At the DFT (r2SCAN) level, Zr3Mn3Ge2Si [P-62m] shows a mean spins with what they induce (Mn) of 2.72 μB.
At the DFT (r2SCAN) level, Ag2Na3HP4O14 [No. 2] shows a mean spins with what they induce (Ag) of 1 μB.